Simulation summary

* C9H4Cl6O4 (#4): r2SCAN+rVV10 shifted to the HSE06 gap long-wavelength refractive index 1.70, electronic part of the relative permittivity (εel) 2.90, optical constant n at 589 nm 1.73, long-wavelength Δn 0.091, optical birefringence at 589 nm 0.097, Abbe no. 41
* WCr2Ga (#123): r2SCAN CIELAB lightness 79, CIELAB a* (+ red, − green) -3, colour coordinate b* 2, CIELAB chroma C* 3
* La4Zn3Al (#166): r2SCAN shortest La–Zn bond length 3.22 Å, shortest La–Al bond length 3.28 Å
* MgFeF5 (#14): r2SCAN+U energy above the ground-state hull 59 meV/atom, ρ 3.42 g/cm3
* RbUSbO6 (#74): r2SCAN conduction-band effective mass 30.00 mₑ
* Cs2CoI4 (#62): r2SCAN+U+rVV10 and HSE06 frequency ω of the strongest infrared-active mode 210 cm-1, maximum IR mode intensity 71.8 km/mol, total IR intensity 323 km/mol, frequency of the highest polar LO mode 219 cm-1
* La2RuRh3Ge4 (#115): r2SCAN incompressibility 127 GPa
* β-MoSi2 (P6222): AFQMC on cohesion (against r2SCAN) AFQMC correction to the cohesive energy 0.50 eV atom⁻¹